Simulation summary

Q: What does r²SCAN + SOC give for tetragonal digallium pentatelluride in No. 87 (remark: The undoped crystal's own electrons and holes change the coefficient by 10 μV/K or more up to 10¹⁸ per cm³ at 900 K, and the second set's often at heavier doping and lower temperature too. Those values hang on the gap, and on giving electrons and holes the same relaxation time. r2SCAN usually makes a gap too narrow. HSE06 gives these bands a gap of 1.44 eV)?
A: The σa/τ (undoped, 600 K) is 0.00032 ×10¹⁸ per Ω m s, the σa/τ (undoped, 900 K) is 0.022 ×10¹⁸ per Ω m s, the conductivity-to-relaxation-time ratio (undoped, c direction, 600 K) is 0.00033 ×10¹⁸ per Ω m s and the conductivity-to-relaxation-time ratio (undoped, c direction, 900 K) is 0.021 ×10¹⁸ per Ω m s.

Task: estimate the r²SCAN + SOC result for tetragonal NdPt3B in No. 99 (remark: The undoped crystal's own electrons and holes change the coefficient by 10 μV/K or more up to 10²¹ per cm³ at 300 K, up to 10²¹ at 600 K and up to 10²¹ at 900 K, and the second set's often at heavier doping and lower temperature too. Those values, of which some even have their sign reversed, hang on the overlap, and on giving electrons and holes the same relaxation time. r2SCAN can close a real gap. In the DFT code and without spin-orbit coupling, HSE06 gives these bands no gap).
Answer: intrinsic conductivity per unit relaxation time (σ/τ) at T = 300 K 290 ×10¹⁸ per Ω m s, intrinsic conductivity per unit relaxation time (σ/τ) at T = 600 K 290 ×10¹⁸ per Ω m s and intrinsic conductivity per unit relaxation time (σ/τ) at T = 900 K 290 ×10¹⁸ per Ω m s

Q: What does HSE06 + SOC give for monoclinic BaRh2Si9 in No. 15?
A: The σ/τ (undoped, best-conducting axis, 300 K) is 0.0087 ×10¹⁸ per Ω m s, the σ/τ (undoped, best-conducting axis, 600 K) is 0.57 ×10¹⁸ per Ω m s, the σ/τ (undoped, best-conducting axis, 900 K) is 2.6 ×10¹⁸ per Ω m s, the relaxation-time-normalized conductivity at 300 K (undoped, second-highest principal value) is 0.0030 ×10¹⁸ per Ω m s, the relaxation-time-normalized conductivity at 600 K (undoped, second-highest principal value) is 0.26 ×10¹⁸ per Ω m s and the relaxation-time-normalized conductivity at 900 K (undoped, second-highest principal value) is 1.6 ×10¹⁸ per Ω m s.

Q: What does r²SCAN + SOC give for Pt5PbSi in P4/mmm (remark: The undoped crystal's own electrons and holes change the coefficient by 10 μV/K or more up to 10²¹ per cm³ at 300 K, up to 10²¹ at 600 K and up to 10²¹ at 900 K, and the second set's often at heavier doping and lower temperature too. Those values, of which some even have their sign reversed, hang on the overlap, and on giving electrons and holes the same relaxation time. HSE06 gives these bands no gap)?
A: The intrinsic conductivity per unit relaxation time (σ/τ) at T = 300 K is 130 ×10¹⁸ per Ω m s, the intrinsic conductivity per unit relaxation time (σ/τ) at T = 600 K is 130 ×10¹⁸ per Ω m s and the intrinsic conductivity per unit relaxation time (σ/τ) at T = 900 K is 130 ×10¹⁸ per Ω m s.